1. rutile-type iridium oxide: vdW-DF3-opt2 μ_spin(Ir) 0.00 μB